DFT results

TbZn2 (space group Imma)
functional: r2SCAN
shear modulus: 41.4 GPa
Young modulus: 104 GPa
transverse contraction ratio: 0.26
ρ$_{calc}$: 8.12 g/cm³
bulk modulus: 71.4 GPa
Ranganathan–Ostoja-Starzewski anisotropy index: 0.33

SrMg$_3$Si$_3$ (space group Cmcm)
functional: r2SCAN
shear modulus: 45.6 GPa
Young modulus: 108 GPa
transverse contraction ratio: 0.18
ρ$_{calc}$: 2.64 g/cm³
bulk modulus: 57.0 GPa
Ranganathan–Ostoja-Starzewski anisotropy index: 0.05

TbTh$_3$ (space group Pm$\bar{3}$m)
functional: r2SCAN
shear modulus: 34 GPa
Young modulus: 83 GPa

Ca$_2$La$_2$Ru (space group P4/mmm)
functional: r2SCAN
shear modulus: 17.2 GPa
Young modulus: 44.5 GPa
transverse contraction ratio: 0.30
ρ$_{calc}$: 4.27 g/cm³
bulk modulus: 35.5 GPa
Ranganathan–Ostoja-Starzewski anisotropy index: 0.39

Rb$_{10}$O$_3$Br$_4$ (space group I4/mmm)
functional: r²SCAN+rVV10
shear modulus: 9 GPa
Young modulus: 23 GPa

MgV$_2$Ir$_3$ (space group P4/mmm)
functional: r2SCAN
shear modulus: 116 GPa
Young modulus: 294 GPa
transverse contraction ratio: 0.27
ρ$_{calc}$: 13.7 g/cm³
bulk modulus: 213 GPa
Ranganathan–Ostoja-Starzewski anisotropy index: 0.51

Sr$_2$AuSi$_3$ (space group Fmmm)
functional: r2SCAN
shear modulus: 52.7 GPa
Young modulus: 126 GPa
transverse contraction ratio: 0.20
ρ$_{calc}$: 5.36 g/cm³
bulk modulus: 67.0 GPa
Ranganathan–Ostoja-Starzewski anisotropy index: 0.58

Mg$_2$MoO$_4$(SeO$_3$) (space group P2$_1$)
functional: r2SCAN
shear modulus: 28.2 GPa
Young modulus: 71.9 GPa
transverse contraction ratio: 0.27
ρ$_{calc}$: 3.66 g/cm³
bulk modulus: 46.5 GPa
Ranganathan–Ostoja-Starzewski anisotropy index: 1.3